* tetragonal Ba₂InBi₂ [P4/mbm]: r2SCAN+rVV10 N(E_F) 0.41 per eV per atom
* tetragonal Ag₂TeF₆ [P4₂/mnm]: r2SCAN meta-GGA formation energy per atom -1.69 eV atom⁻¹
* ZnCoFe4O8 [F-43m], at 300 K: r2SCAN+U lattice contribution to the thermal conductivity 21 W m⁻¹ K⁻¹, κ_lat without phonon-isotope scattering 21 W m⁻¹ K⁻¹, κ_lat (grain size 100 nm) 8.6 W m⁻¹ K⁻¹, lattice heat diffusivity 7.2 mm²/s, C_V/V 2.98 MJ/(m³ K), heat-capacity-weighted phonon–phonon linewidth in per cent of frequency 1.7
* cubic zinc rhodate [Fd-3m], In_Zn: r2SCAN with HSE06 band edges (remark: further charges may be stable) (+/0) level relative to the valence band maximum 2.81 eV, (+/0) level's depth below the conduction band minimum 0.09 eV
* LiSrUBr6 [P-31c]: r2SCAN+U modulus of the U atomic spin moment with SO coupling 2.68 μB, total spin moment (SOC included) 2.90 μB per formula unit
* orthorhombic NaPd₃Si₂ [Imm2], mobile holes (h⁺): r2SCAN with spin–orbit coupling (remark: The undoped crystal's own electrons and holes change the coefficient by 10 μV/K or more up to 10²¹ per cm³ at 300 K, up to 10²¹ at 600 K and up to 10²¹ at 900 K, and the second set's often at heavier doping and lower temperature too. Those values, of which some even have their sign reversed, hang on the overlap, and on giving electrons and holes the same relaxation time. HSE06 gives these bands no gap) absolute Seebeck coefficient S(T = 600 K) at doping level N = 1e+18 cm⁻³ -14 uV/K, absolute Seebeck coefficient S(T = 600 K) at doping level N = 1e+19 cm⁻³ -14 uV/K, absolute Seebeck coefficient S(T = 600 K) at doping level N = 1e+20 cm⁻³ -14 uV/K, absolute Seebeck coefficient S(T = 600 K) at doping level N = 1e+21 cm⁻³ -15 uV/K
* MoNi4 [I4/m], +1.5% biaxial strain in the (001) plane: DFT (PBEsol) lowest zone-center optical phonon frequency (negative if imaginary) 201.1 cm-1
* orthorhombic Y₂CuGe₃ [Fmmm]: r2SCAN meta-GGA worst-axis ρ_0λ 30.9 ×10⁻¹⁶ Ω m²
* TiIrF5 [P4/m]: r2SCAN+U formation energy per atom -2.75 eV atom⁻¹
* monoclinic CsAgOsCl₆ [C2]: r2SCAN+rVV10 distance between the nearest osmium and chlorine atoms 2.32 Å, distance between the nearest silver and chlorine atoms 2.68 Å, distance between the nearest cesium and chlorine atoms 3.37 Å
* F-43m ZnSe(110)/P6₃/mmc InGaO₃(11-20) junction: r2SCAN+rVV10 work of separation per unit area 0.83 J/m², closest atomic contact across the interface 1.93 Å, interface dipole 1.00 eV
* La6Au5Sn [Cmmm]: r2SCAN meta-GGA electric field gradient V_zz at Sn -4.27 ×10²¹ V/m², Sn-site field-gradient asymmetry parameter 0.39
* Na(110)/ζ-Fe2N-type W₂C(111): r2SCAN+rVV10 interface separation energy 1.54 J/m², work of adhesion (lesser of the work of separation and twice the metal surface energy) 0.526 J/m², equilibrium wetting angle θ_eq 0 deg, interfacial distance 1.87 Å
* cubic TiAgZn₂ [Fm-3m]: DFT-LDA lowest zone-center optical phonon frequency (negative if imaginary) 165.2 cm-1
* monoclinic KInS₂ [C2/c]: r2SCAN meta-GGA formation energy per atom -1.17 eV atom⁻¹
* tetragonal Sr₂Rh₃CuSb₄ [P-4m2]: r2SCAN meta-GGA unscreened intraband plasma energy 4.39 eV, minimum unscreened plasma energy over polarizations 3.27 eV, lowest plasmon frequency 14.46 eV, localised surface plasmon Q factor (−ε_1/ε_2) for 633 nm light 0.56, solar absorptance of an opaque sample 42 %, VLT (10 nm film) 50 %
* cubic Ca₆Ge₂N [Fm-3m]: r2SCAN meta-GGA electric field gradient V_zz at Ca -2.79 ×10²¹ V/m², Ca-site field-gradient asymmetry parameter 0.00, Ca NQCC (absolute value) 2.76 MHz, frequency of the uppermost Ca NQR line 0.591 MHz, electric field gradient V_zz at Ge 0.00 ×10²¹ V/m², electric field gradient V_zz at N 0.00 ×10²¹ V/m²
* monoclinic Pd₃Sn₄ [C2/m]: DFT (PBEsol) formation energy per atom -0.51 eV atom⁻¹
* trigonal TaNbVO₆ [P-31c]: r2SCAN+U energy separation to the next valence band of the same spin 0.00 eV
* monoclinic CuHgAlTe₃ [Cm]: r2SCAN meta-GGA ρ_calc 6.248 g cm⁻³, average nearest-neighbor distance ⟨d_NN⟩ 2.621 Å, a 14.53 Å, b 4.368 Å, c 6.250 Å, lattice angle β of the conventional cell 115.4 deg
* tetragonal dicesium tetrabromocuprate [P4/mmm]: r2SCAN+rVV10 shifted to the HSE06 gap n_o(589 nm) 2.05, n_c(589 nm) 1.62
* monoclinic CdTi(PO₄)₂ [C2/m]: r2SCAN meta-GGA n(Cd 4d) per atom summed over filled states 9.9, VBM-referenced center of mass of the occupied Cd 4d partial DOS -6.34 eV, n(Ti 3d) per atom summed over filled states 1.9, VBM-referenced center of mass of the occupied Ti 3d partial DOS -4.22 eV, n(P 3p) per atom summed over filled states 1.0, VBM-referenced center of mass of the occupied P 3p partial DOS -5.31 eV
* cubic Cs₄SiTe₄ [P-43n]: r2SCAN meta-GGA formation energy per atom -1.06 eV atom⁻¹
* monoclinic Ca₂Zn₃Ga(20-1) surface [Cm], outermost layer CaGa, subsurface Zn: r2SCAN meta-GGA vacuum work function 2.94 eV